First-principles data

We ran PBEsol on the neutral Cu self-interstitial (Cuᵢ) in monoclinic NiAg₂CuO₄ [P2/m, #10] (supercell size: 32 atoms) (remark: doubtful: this method may have relaxed the cell to another structure than the given one) and found that its density of states within about 0.4 eV of the Fermi energy is 0.496 states/eV per atom, its near-EF spin polarization is -1.57 %, its total spin magnetic moment of the cell is 1.27 μ_B and its maximum atom-resolved spin moment is 0.266 μ_B. When tetragonal MnPt₇Si₂ [I4/mmm, #139] is calculated with r2SCAN, the bulk modulus B is 224 GPa. We ran r2SCAN+rVV10 on trigonal La₂YBi₃ [P3̄m1, #164] and found that its real part of the dielectric function at 633 nm is 10 and its dielectric loss factor ε″ at 633 nm wavelength is 11. When a dilute Sb solute in NiGe2 [Cmce] is calculated with r2SCAN (remark: it replaces Ge), the heat of solution ΔH_sol at the solubility limit is 0.54 eV and the volume change is 9.5 Å³ per solute atom. When vaterite lutetium orthoborate [C2/c, #15] is calculated with r2SCAN, the E_form is -3.33 eV/atom. When orthorhombic AuClF₂ [Pnna, #52] is calculated with r2SCAN+rVV10, the VB1–VB2 splitting is 0.13 eV. We ran r2SCAN on rhombohedral SrNbF₆ [R3̄m, #166] and found that its nearest-neighbour Nb–F distance is 1.98 angstrom and its nearest-neighbour Sr–F distance is 2.41 angstrom. We ran r2SCAN on tetragonal AgFeRh₄Al₂ [P4/mmm, #123] and found that its bulk modulus B is 202 GPa. When rhombohedral potassium ytterbium selenide [R3̄m, #166] is calculated with r2SCAN+rVV10, the number of electrons in occupied 3p states per K atom is 6.0, the occupied K 3p band centre relative to EF is -13.22 eV, the number of electrons in occupied 5d states per Yb atom is 1.9, the number of electrons in occupied 4f states per Yb atom is 13.3, the occupied Yb 4f band centre relative to EF is -1.54 eV and the number of electrons in occupied 4p states per Se atom is 4.8. We ran r2SCAN on WPt4Cu [C2/m] and found that its L* (CIELAB colour) is 82, its a* (CIELAB colour) is 2, its CIE 1976 b* coordinate is -1 and its chroma C* is 2. We ran r2SCAN+rVV10 shifted to the HSE06 gap on monoclinic Sb₂TeS₂ [C2/m, #12] and found that its calculated absorption threshold measured from the band-gap energy is 0.03 eV, its direct optical absorption onset E_onset at 10 μm⁻¹ is 1.79 eV, its direct optical absorption coefficient α at λ = 589 nm is 22 per μm and its ideal solar conversion efficiency of a 0.5 micron thick PV cell without phonon-assisted absorption is 29.3 %. We ran r2SCAN shifted to the HSE06 gap on Ag2NiCr2S6 [C2/m] and found that its calculated absorption threshold measured from the band-gap energy is 0.22 eV, its direct optical absorption onset E_onset at 10 μm⁻¹ is 1.53 eV, its direct optical absorption coefficient α at λ = 589 nm is 18 per μm and its ideal solar conversion efficiency of a 0.5 micron thick PV cell without phonon-assisted absorption is 26.6 %.